When Ba₂Cu₂PaS₅ [No. 12] is calculated with HSE06, the sizes of the largest moments within atomic spheres (Pa) is 0.90 μB.

When Ag2SeBr5 [Cmcm] is calculated with r2SCAN+rVV10, the absorption of a small sphere in water (400 to 700 nm) is 13 μm²/μm³ and the absorption of a small sphere in water (700 to 1350 nm) is 14 μm²/μm³.

We ran r2SCAN on NaSrCoH6 [F-43m] and found that its electron effective mass is 0.75 m_e.

We ran r2SCAN on La5Pt4Au [Immm] and found that its permittivity at 633 nm (ε1) is -23 and its permittivity at 633 nm (ε2) is 20.

When Sn2PbCdS4 [Cmmm] is calculated with rSCAN (remark: doubtful: it includes the strain energy of another functional's geometry), the formation energy is -0.54 eV/atom.

We ran r2SCAN+rVV10 on Pd₂VSe₃ [No. 11] and found that its mean Bader basin volume (Pd) is 17.8 Å³, its mean Bader basin volume (V) is 9.8 Å³ and its mean Bader basin volume (Se) is 24.1 Å³.

When the Al–Ga exchange defect in GaAl₄Sb₅ [No. 44] (charge: 0) is calculated with r2SCAN+rVV10, the energy to exchange two nearby atoms is 0.00 eV.

We ran r2SCAN on In₂LuAlSe₂S₄ [No. 1] and found that its mean electronic relative permittivity is 7.628 and its long-wavelength refractive index (mean over directions) is 2.762.

When rock salt magnesium selenide is calculated with HSE06, the theoretical least direct gap is 3.54 eV, the density is 4.20 g/cm³ and the energy above competing phases is 16 meV/atom. In experiments on it, the density is 4.21 g/cm³ (rock salt). In experiments on MgSe (zincblende, F-43m), the band gap is 4.0 eV.

We ran r2SCAN+rVV10 on TaSi₂(101̄0) (P6₄22)/CaZrO₃(001) (Pnma) and found that its shortest distance across is 1.74 Å and its interface dipole is 1.05 eV.

We ran r2SCAN+rVV10 on Cs₆UO₆ [No. 148] and found that its mean Bader charge (Cs) is 0.79 e, its mean Bader charge (U) is 2.89 e and its mean Bader charge (O) is -1.27 e.

We ran r2SCAN+rVV10 on BaNp₂S₄ [No. 63] and found that its magnetic moment is 1.14 μB/atom.